Computed values

RaBa2Cu2O5 (Cmcm) by r2SCANh -> band gap by r2SCANh 2.13 eV